Simulation summary

r2SCAN+rVV10 predicts that a-TiO₂-Nb₂O₅-Ta₂O₅-Bi₂O₃ (20 mol% Nb₂O₅, 18.5 mol% Ta₂O₅ and 15.4 mol% Bi₂O₃, balance TiO₂) (remark: a learned potential made the glass) has a vibrational entropy at 300 K of 2.51 k_B per atom and a zero-point energy of 68.7 meV/atom. r2SCAN+rVV10 gives a-Al₀.₂₅Si₀.₁₂₅O₀.₆₂₅ (remark: a learned potential made the glass) a vibrational entropy at 300 K of 1.59 k_B per atom and a zero-point energy of 96.1 meV/atom. r²SCAN gives Co₅₀Fe₂₁Si₁₇Nb₁₂ metallic glass (remark: a learned potential made the glass) a vibrational entropy at 300 K of 3.40 k_B per atom and a zero-point energy of 39.7 meV/atom. r2SCAN+rVV10 gives amorphous Si56Al30P14 oxide (remark: a learned potential made the glass) a vibrational entropy at 300 K of 1.72 k_B per atom and a zero-point energy of 102 meV/atom.